Simulation summary

Within r2SCAN+D3(BJ), anatase TiO2 (I41/amd) is found to have a unit cell volume of 135.7 Å³ and a number of atoms in the cell of 12. D019 Ti3Al was studied in GGA-PBEsol, where its unit cell volume equals 129.1 Å³ and its number of atoms in the cell equals 8. Within r²SCAN, Ca3UO6 (R3) is found to have a unit cell volume (hexagonal axes) of 439.8 Å³, a number of formula units Z of 3 and a volume per atom of 14.66 Å³. La4PN3 (Pm-3m) was studied in PET-OMAD-S (machine-learned potential), where its unit cell volume equals 166.2 Å³ and its number of formula units Z equals 1. Within r²SCAN, tetragonal Ni6SnTe2 (I4mm) is found to have a unit cell volume (18 atoms) of 272.2 Å³. Within MACE-MPA-0 (machine-learned potential), tetragonal Rh4Ni (I4/m) is found to have a unit cell volume (Z = 2) of 136.5 Å³. orthorhombic CsSmGeSe4 (P212121) was studied in PBE0, where its unit cell volume (Z = 4) equals 911.1 Å³ and its volume per atom equals 32.54 Å³. tetragonal Sc2AuO2 (I4/mmm) was studied in optB88-vdW, where its unit cell volume equals 147.9 Å³, its number of atoms in the cell equals 10 and its volume per atom equals 14.79 Å³. orthorhombic InAcO3 (Pnma) was studied in r²SCAN, where its unit cell volume (Z = 4) equals 294.6 Å³. Within r²SCAN, monoclinic RbSnH (P21/m) is found to have a unit cell volume of 184.2 Å³ and a number of atoms in the cell of 6. CsSi (I41/acd) was studied in SCAN, where its unit cell volume (Z = 32) equals 2399 Å³ and its volume per atom equals 37.48 Å³. RbPr2LuRe2O12 (C2/c) was studied in r²SCAN, where its unit cell volume equals 1327 Å³ and its number of formula units Z equals 4. Within r²SCAN, rhombohedral RbK2LaCl6 (R3) is found to have a unit cell volume (hexagonal axes, 30 atoms) of 1082 Å³. CaFe3O5 (Cmcm) was studied in GGA-PBE, where its unit cell volume equals 385.6 Å³ and its number of atoms in the cell equals 36. Within GGA-PBEsol, trigonal InBNSb (P3m1) is found to have a unit cell volume of 68.33 Å³ and a number of atoms in the cell of 4. Ba3InN (P4/mbm) was studied in r²SCAN, where its unit cell volume equals 350.8 Å³ and its number of atoms in the cell equals 10. Within HSE03, tetragonal Nb3V3Al2 (I4mm) is found to have a unit cell volume (16 atoms) of 249.2 Å³. Within r²SCAN, monoclinic Sc3Ag2Sn4 (C2/m) is found to have a unit cell volume of 410.4 Å³ and a number of atoms in the cell of 18. orthorhombic SbAlN2 (Pmc21) was studied in GGA-PBEsol, where its unit cell volume (Z = 2) equals 128.5 Å³. orthorhombic GaIn5P3Sb3 (Pmm2) was studied in TM, where its unit cell volume equals 344.1 Å³, its number of atoms in the cell equals 12 and its volume per atom equals 28.67 Å³. cubic NaIO3 (Pm-3m) was studied in PBEsol+U, where its unit cell volume (5 atoms) equals 69.35 Å³ and its volume per atom equals 13.87 Å³. cubic Si4GeC3 (P-43m) was studied in SCAN, where its unit cell volume (Z = 1) equals 101.6 Å³. cubic PdNi2Sn (Fm-3m) was studied in revPBE, where its unit cell volume equals 234.3 Å³ and its number of atoms in the cell equals 16. Within HSE, tetragonal HfTaNbC3 (I4mm) is found to have a unit cell volume of 137.4 Å³ and a number of formula units Z of 2.